Computed values

Task: estimate the r2SCAN shifted to the HSE06 gap result for rhombohedral HfH2Te (R3m, #160).
Answer: theoretical excess of the optical onset over the energy gap 0.52 eV, E_onset (direct absorption, α = 10/μm) 1.36 eV, direct absorption coefficient at 589 nm 32 per μm and ideal solar conversion efficiency of a 0.5 micron thick PV cell without phonon-assisted absorption 16.7 %

Q: What does r2SCAN+rVV10 give for monoclinic C5H5N5O5 (C2/c, #15)?
A: The ΔE(VB1–VB2) is 0.00 eV.

Q: What does r2SCAN+rVV10 give for Fr2Te2Se3 (C2/m)?
A: The −ε′/ε″ (633 nm) is 0.24, the solar absorptance of an opaque sample is 56 %, the visible light transmittance of a 10 nm film is 50 %, the hyperbolic bandwidth is 0.93 eV and the mean interband ε″ (800–2500 nm) is 19.

Q: What does r²SCAN give for tetragonal MgPdCu2 (P4/mmm, #123)?
A: The hyperbolic bandwidth is 0.00 eV and the mean interband ε″ (800–2500 nm) is 31.

Task: estimate the r2SCAN and HSE06 result for triclinic Gd2W2O9 (P-1, #2).
Answer: electronic contribution to the dielectric constant 4.32, lattice contribution to the permittivity ε_latt 16.9, refr. index 2.08, double refraction 0.180, reflectance in the transparent region below the gap 0.123 and electronic part of the polarisability (αel) 20.5 Å³ per formula unit

Task: estimate the SevenNet-0 (machine-learned potential) result for Ti3Mo3Ge2Si (P-62m).
Answer: VRH shear modulus G 41.76 GPa, VRH-averaged elastic modulus E 114.9 GPa, elastic tensor component C11 227.8 GPa, elastic tensor component C12 146.3 GPa, elastic tensor component C13 126.0 GPa and elastic tensor component C33 169.3 GPa

Q: What does r²SCAN give for orthorhombic CrB (chromium monoboride) (Pnma, #62) (remark: metallic, and in good metals electrons carry most of the heat)?
A: The K/G is 1.06, the longitudinal elastic wave velocity (vl) is 8.58 km s⁻¹, the sound velocity vT (shear mode) is 5.54 km s⁻¹, the average acoustic velocity is 6.08 km s⁻¹, the Debye temperature is 890 K and the minimum lattice contribution to the thermal conductivity is 2.6 W/(m K).

Task: estimate the PBEsol+DMFT at 600 K with a fixed double counting, paramagnetic result for TcFe2B (I-4) (double counting: fixed, bands: pbesol, kelvin: 600).
Answer: band gap of the paramagnetic state from DMFT 0.0 eV, mass renormalisation factor within DMFT 2.22, γ_DMFT per f.u. 33.4 mJ/(mol K²), largest long-lived local moment along one axis in paramagnetic DMFT 1.10 Bohr magnetons and largest instantaneous local magnetic moment along one axis from DMFT 2.08 Bohr magnetons